Computed values

breithauptite (NiSb) (space group P63/mmc); DFT (PBE); mean density of states in a window of roughly ±0.2 eV centred on EF 0.572 states/eV per atom; average electron speed at the Fermi level 6.131 10⁵ m/s
BN (space group F-43m), -2% biaxial strain in the (110) plane; DFT (PBE); calculated VBM–CBM gap 4.24 eV; vs observed: unstrained BN (cubic (zincblende), F-43m): band gap 6.0 eV (indirect)
Mn2CrTe3 (space group P6_3/mcm); r2SCAN+rVV10; current spin polarization P (maximized over direction) 0.0 %; largest altermagnetic splitting between spin-up and spin-down bands 0.00 eV; average altermagnetic spin splitting 0.000 eV; energy by which the lowest altermagnetic ordering is favored over its best non-AM competitor -25.2 meV per magnetic atom
GdMgAu2 (space group Fm-3m); DFT (PBE); maximum atomic magnetic moment μ_max 6.97 Bohr magnetons; μ0M 0.00 T; modulus of the electron spin polarization P(EF) 0.0 %; magnetic energy difference ΔE = E_other − EFM (lowest-energy other order) 0.0 meV per magnetic atom
BaSr2Nb3O9 (space group P-3m1); DFT (r2SCAN); mean density of states in a window of roughly ±0.4 eV centred on EF 0.246 states/eV per atom
CsHBr2 (space group I4/mcm); r2SCAN+rVV10; formation enthalpy -1.19 eV per atom
P8O19 (space group Pm); r2SCAN+rVV10; magnetic moment per atom 0.00 μB/atom
Ta3Al5 (space group P4/mmm); PET-OMat-S (machine-learned potential); lowest zone-centre optic mode frequency (negative when imaginary) 82.74 cm^-1
SnS (space group I4_1/amd); r2SCAN+rVV10; D_calc 5.24 g/cm^3; E_compound − E_competing phases 24 meV atom⁻¹; cohesion energy 3.77 eV per atom; vs observed: SnS (Pnma): cohesive energy 682 kJ/mol (heats of formation); SnS (orthorhombic, Pnma): density 5.22 g/cm³ (298 K)
ScNiAl4 (space group Cmcm); DFT (r2SCAN); phonon-limited resistivity at 300 K along the most conductive direction (r2SCAN) 11.15 micro-ohm cm; resistivity ratio of the least conductive to the most conductive direction at the r2SCAN level 4.19; electron-phonon resistivity at 77 K in the Ziman approximation 2.10 micro-ohm cm; phonon-limited (1/ρ)(dρ/dT) at T = 300 K from r2SCAN 0.385 % per K; electron transport lifetime τtr at 300 K (Drude model, r2SCAN) 15.2 fs; unscreened plasma frequency ωp from the r²SCAN functional 4.28 eV
NaIn (space group Fd-3m), (001)-plane biaxial strain: -1.2%; DFT (PBE); mean density of states in a window of roughly ±0.2 eV centred on EF 0.249 states/eV per atom; average electron speed at the Fermi level 7.367 10⁵ m/s; strain energy 0.609 meV atom⁻¹; mean in-plane normal stress in the tension-positive convention -0.268 GPa
LiYSi (space group P-62m); DFT (r2SCAN); D_calc 3.40 g/cm^3; E_compound − E_competing phases -68 meV atom⁻¹; cohesion energy 4.12 eV per atom; density of states at the Fermi level 0.06 per eV per atom